| crystal | space group | functional | remark | excess enthalpy over a mechanical mixture of P-1 AuSBr and P-1 AuSI [meV atom⁻¹] |
|---|---|---|---|---|
| Au2S2IBr | P1, #1 | optB86b-vdW | doubtful: it includes the strain energy of another functional's geometry | -3.001 |